Simulation summary

Task: estimate the r2SCAN+rVV10 result for GeP3RbSiSn (C2/m, No. 12).
Answer: net moment per formula unit 0.00 μB

Q: What does r2SCAN+rVV10 give for Cl3K2Tl (Immm, No. 71)?
A: The magnetic moment per formula unit is 0.00 μB.

Task: estimate the PBE+U result for CoLaMn6O12 (C2/m, No. 12) (remark: another spin order may be lower).
Answer: total magnetic moment per formula unit 26.0 μB

Q: What does r2SCAN+U give for MnCrO4 (manganese(II) chromate) (P-1, No. 2) (remark: the magnetic order is undecided)?
A: The net moment is 5.00 μB/formula unit.

Q: What does DFT (PBE) give for AlB2Fe2 (P4/mbm, No. 127)?
A: The magnetic moment per formula unit is 2.76 μB.

Q: What does r2SCAN meta-GGA give for HoScOs (P-62m) (remark: 4f moments left out)?
A: The total magnetic moment is 0.00 μB per formula unit.

Task: estimate the DFT (PBE) result for B2PV5 (I4/mcm, No. 140).
Answer: total spin moment per formula unit 0.00 μB

Q: What does r2SCAN+SOC give for AlCoMnRu (F-43m, No. 216) (remark: other calculations of this phase find no net moment)?
A: The total magnetic moment is 3.1 μB per formula unit.